First-principles data

With PET-OMAD-S (machine-learned potential), we obtain for TiMo2 in Fmmm a wavenumber of the lowest-lying optical phonon at the Brillouin zone centre (negative if imaginary) of 152.2 1/cm, a mean linear thermal expansivity at 300 K of 6.438 ppm/°C, a Gruneisen gamma at 300 K of 1.501, a Cp (300 K) of 70.14 J/(mol K) and an entropy at 298.15 K of 86.61 J/(mol K).
Calculations on yttrium orthovanadate (YVO4) in P4/nbm with PBEsol yield a wavenumber of the lowest-lying optical phonon at the Brillouin zone centre (negative if imaginary) of 131.2 1/cm, a mean linear thermal expansivity at 300 K of 7.250 ppm/°C, a Gruneisen gamma at 300 K of 1.209, a Cp (300 K) of 112.68 J/(mol K) and an entropy at 298.15 K of 108.96 J/(mol K). Measurements on YVO4 (I41/amd) find a linear thermal expansion coefficient of 7.3 10⁻⁶/K. Measurements on YVO4 (zircon, I41/amd) find a heat capacity of 115 J/(mol K) (298 K).
With PBEsol, we obtain for HfSnO4 in P2/c a wavenumber of the lowest-lying optical phonon at the Brillouin zone centre (negative if imaginary) of 107.0 1/cm, a mean linear thermal expansivity at 300 K of 1.813 ppm/°C, a Gruneisen gamma at 300 K of 0.403, a Cp (300 K) of 114.36 J/(mol K) and an entropy at 298.15 K of 118.68 J/(mol K).
Calculations on C40 tungsten disilicide (WSi2) with r2SCAN yield a wavenumber of the lowest-lying optical phonon at the Brillouin zone centre (negative if imaginary) of 161.5 1/cm, a mean linear thermal expansivity at 300 K of 6.898 ppm/°C, a CTE perpendicular to c at 300 K of 7.827 ppm/°C, a linear thermal expansion coefficient parallel to the c axis at 300 K of 5.040 ppm/°C, a Gruneisen gamma at 300 K of 1.856 and a Cp (300 K) of 64.59 J/(mol K). When WSi2 (I4/mmm) is measured, the linear thermal expansion coefficient is 11.3 10⁻⁶/K (along c) and the heat capacity is 64.27 J/(mol K) (298.15 K). When WSi2 (tetragonal, I4/mmm) is measured, the linear thermal expansion coefficient is 7.9 10⁻⁶/K and the linear thermal expansion coefficient is 7.5 10⁻⁶/K (single crystal, in the basal plane, 293 to 1073 K).
Calculations on Ca2BiI in R-3m with r2SCAN yield a wavenumber of the lowest-lying optical phonon at the Brillouin zone centre (negative if imaginary) of 42.31 1/cm, a mean linear thermal expansivity at 300 K of 25.92 ppm/°C, a CTE perpendicular to c at 300 K of 22.36 ppm/°C, a linear thermal expansion coefficient parallel to the c axis at 300 K of 33.03 ppm/°C, a Gruneisen gamma at 300 K of 1.773 and a Cp (300 K) of 101.20 J/(mol K).
With PET-OMAD-S (machine-learned potential), we obtain for ScAgS2 in P-421m a wavenumber of the lowest-lying optical phonon at the Brillouin zone centre (negative if imaginary) of 50.42 1/cm, a mean linear thermal expansivity at 300 K of 13.80 ppm/°C, a CTE perpendicular to c at 300 K of 25.20 ppm/°C, a linear thermal expansion coefficient parallel to the c axis at 300 K of -8.996 ppm/°C, a Gruneisen gamma at 300 K of 1.516 and a Cp (300 K) of 93.92 J/(mol K).
Calculations on PtCoO2 delafossite with PBEsol yield a wavenumber of the lowest-lying optical phonon at the Brillouin zone centre (negative if imaginary) of 161.1 1/cm, a mean linear thermal expansivity at 300 K of 5.440 ppm/°C, a CTE perpendicular to c at 300 K of 6.152 ppm/°C, a linear thermal expansion coefficient parallel to the c axis at 300 K of 4.018 ppm/°C, a Gruneisen gamma at 300 K of 1.463 and a Cp (300 K) of 71.52 J/(mol K).
Calculations on mercuric sulfate (HgSO4) in Pmn21 with r2SCAN yield a wavenumber of the lowest-lying optical phonon at the Brillouin zone centre (negative if imaginary) of 41.58 1/cm, a mean linear thermal expansivity at 300 K of 13.04 ppm/°C, a Gruneisen gamma at 300 K of 1.214, a Cp (300 K) of 103.86 J/(mol K) and an entropy at 298.15 K of 138.54 J/(mol K). In the lab, HgSO4 (Pmn21) shows a heat capacity of 102.2 J/(mol K) (298.15 K) and a standard entropy of 140 J/(mol K) (298 K).